DFT results

compound; symmetry; functional; total magnetic moment per formula unit [μB]
hexagonal Sc2Pt3Ge; #194; r2SCAN meta-GGA; 0.00